CdZnCuMgSe₄ [I4̄], pressurized to 4 GPa by r²SCAN -> frequency of the lowest Γ-point optical mode (negative values denote imaginary frequencies) 53.17 1/cm